DFT (r2SCAN) gives Ti2RuCu (P21/m) a cell volume (8 atoms) of 117.7 Å³. MACE-MPA-0 (machine-learned potential) predicts that Ni2PtAl3 (Cmmm) has a cell volume (12 atoms) of 155.7 Å³. DFT (PBEsol) gives MgSiB4 (Cmmm) a cell volume (48 atoms) of 426.8 Å³. DFT (r2SCAN) gives Ta5B12 (R-3m) a unit cell volume (hexagonal axes) of 478.4 Å³ and a number of formula units Z of 3. DFT (PBE) predicts that nickel monoxide (Fm-3m) (remark: doubtful) has a unit cell volume (8 atoms) of 72.01 Å³. DFT (PBE) gives Nb4CN3 (Pm-3m) a unit cell volume of 87.18 Å³ and a number of atoms in the cell of 8. DFT (PBEsol) predicts that InGaN2 (Cm) has a unit-cell volume of 319.9 Å³ and a number of formula units Z of 6. DFT (PBE) gives strontium fluoroberyllate (I41/a) a unit cell volume (24 atoms) of 306.7 Å³. DFT (PBEsol) gives Ag2In (Cm) a unit cell volume of 221.4 Å³ and a number of formula units Z of 4. DFT (r2SCAN) gives Ba2Cd (I4/mcm) a unit cell volume of 573.8 Å³ and a number of atoms in the cell of 12. DFT (PBEsol) gives gamma-Si3N4 (Fd-3m) a unit cell volume (Z = 8) of 464.9 Å³. DFT (r2SCAN) gives Ca2Mn2NiAs3 (P63/mmc) a unit-cell volume of 327.4 Å³, a number of atoms in the cell of 16 and a volume per atom of 20.46 Å³. PET-MAD-S 1.6 (machine-learned potential) predicts that Cs3AgF4 (Immm) has a volume of the conventional unit cell of 388.8 Å³ and a number of atoms in the cell of 16. r2SCAN+rVV10 gives CsHg3Cl5 (Cmcm) a cell volume V of 1049 Å³, a number of formula units Z of 4 and a volume per atom of 29.13 Å³. r2SCAN+U+rVV10 predicts that Tl2Fe(CO3)2 (C2/m) has a unit cell volume of 296.8 Å³ and a number of atoms in the cell of 22. r2SCAN+rVV10 predicts that GaY2ScN4 (Cm) has a conventional cell volume of 203.4 Å³ and a number of formula units Z of 2.